First-principles data

According to HSE, LaMo$_2$F$_{11}$ (No. 72) has a theoretical least direct gap of 2.91 eV.
According to r²SCAN+rVV10, HgGeF$_3$ (No. 2) has a theoretical least direct gap of 1.29 eV and a theoretical band gap with spin-orbit coupling of 1.00 eV.
At the HSE level, AuGaTeS (No. 33) shows a theoretical least direct gap of 1.66 eV.
At the HSE level, Cs$_3$RbV$_2$Br$_9$ (No. 12) shows a theoretical least direct gap of 0.74 eV.
At the HSE level, C$_{16}$H$_{11}$N$_3$ (No. 2) shows a theoretical least direct gap of 3.90 eV and a theoretical band gap with spin-orbit coupling of 3.88 eV.
According to r²SCAN+U, RbMnCrF$_6$ (No. 149) has a theoretical least direct gap of 3.64 eV.
According to HSE, sodium indium double tungstate (No. 13) has a theoretical least direct gap of 4.82 eV, a theoretical band gap with spin-orbit coupling of 4.76 eV and a theoretical least direct gap with spin-orbit coupling of 4.79 eV.
According to HSE06+D3, Sm$_2$O$_2$Te (No. 139) (remark: 4f levels left out) has a theoretical least direct gap of 3.06 eV and a theoretical band gap with spin-orbit coupling of 2.06 eV.